Simulation summary

CrMnIr2 in P4/mmm / r2SCAN meta-GGA / states at the Fermi level per eV per atom of its element (Cr 3d): 0.83 / states at the Fermi level per eV per atom of its element (Mn 3d): 0.42 / states at the Fermi level per eV per atom of its element (Ir 5d): 0.64
UPu2S5 in Pnma / r2SCAN meta-GGA / states at the Fermi level per eV per atom of its element (U 6d): 0.047 / states at the Fermi level per eV per atom of its element (U 5f): 0.57 / states at the Fermi level per eV per atom of its element (Pu 6d): 0.068 / states at the Fermi level per eV per atom of its element (Pu 5f): 0.89 / states at the Fermi level per eV per atom of its element (S 3p): 0.025
calcium nickel zinc germanide Ca2Ni4ZnGe3 in P-4m2 / r2SCAN meta-GGA / states at the Fermi level per eV per atom of its element (Ca 3d): 0.38 / states at the Fermi level per eV per atom of its element (Ni 3d): 0.64 / states at the Fermi level per eV per atom of its element (Zn 3d): 0.013 / states at the Fermi level per eV per atom of its element (Ge 4s): 0.041 / states at the Fermi level per eV per atom of its element (Ge 4p): 0.55
Pd-Cu-Au compound Pd2Cu3Au3 in Immm / r2SCAN meta-GGA / states at the Fermi level per eV per atom of its element (Pd 4d): 0.49 / states at the Fermi level per eV per atom of its element (Cu 3d): 0.13 / states at the Fermi level per eV per atom of its element (Au 5d): 0.12
tantalum phosphide Ta2P in Pnnm / r2SCAN meta-GGA / states at the Fermi level per eV per atom of its element (Ta 5d): 0.50 / states at the Fermi level per eV per atom of its element (P 3p): 0.075
palladium indium antimonide Pd3InSb2 in P21/m / r2SCAN meta-GGA / states at the Fermi level per eV per atom of its element (Pd 4d): 0.18 / states at the Fermi level per eV per atom of its element (In 5s): 0.076 / states at the Fermi level per eV per atom of its element (In 5p): 0.18 / states at the Fermi level per eV per atom of its element (Sb 5s): 0.075 / states at the Fermi level per eV per atom of its element (Sb 5p): 0.40
Ti-Pt-In compound Ti3Pt4In in Pmma / r2SCAN meta-GGA / states at the Fermi level per eV per atom of its element (Ti 3d): 1.03 / states at the Fermi level per eV per atom of its element (Pt 5d): 0.26 / states at the Fermi level per eV per atom of its element (In 5s): 0.022 / states at the Fermi level per eV per atom of its element (In 5p): 0.21
Ba-Rh-Sn compound Ba2Rh2Sn3 in C2/m / r2SCAN meta-GGA / states at the Fermi level per eV per atom of its element (Ba 5d): 0.34 / states at the Fermi level per eV per atom of its element (Rh 4d): 0.51 / states at the Fermi level per eV per atom of its element (Sn 5s): 0.034 / states at the Fermi level per eV per atom of its element (Sn 5p): 0.33
YPd4Ga8 in I4/mmm / r2SCAN meta-GGA / states at the Fermi level per eV per atom of its element (Y 4d): 0.66 / states at the Fermi level per eV per atom of its element (Pd 4d): 0.21 / states at the Fermi level per eV per atom of its element (Ga 4s): 0.059 / states at the Fermi level per eV per atom of its element (Ga 4p): 0.17
La-Rh-In compound LaRhIn in P21/m / r2SCAN meta-GGA / states at the Fermi level per eV per atom of its element (La 5d): 0.58 / states at the Fermi level per eV per atom of its element (La 4f): 0.091 / states at the Fermi level per eV per atom of its element (Rh 4d): 0.40 / states at the Fermi level per eV per atom of its element (In 5s): 0.053 / states at the Fermi level per eV per atom of its element (In 5p): 0.56
ordered Hf0.25Ti0.75Ga in Pmma / r2SCAN meta-GGA / states at the Fermi level per eV per atom of its element (Hf 5d): 0.69 / states at the Fermi level per eV per atom of its element (Ti 3d): 0.97 / states at the Fermi level per eV per atom of its element (Ga 4s): 0.025 / states at the Fermi level per eV per atom of its element (Ga 4p): 0.16
Hf-Fe compound Hf3Fe2 in P4/mmm / r2SCAN meta-GGA / states at the Fermi level per eV per atom of its element (Hf 5d): 0.56 / states at the Fermi level per eV per atom of its element (Fe 3d): 0.37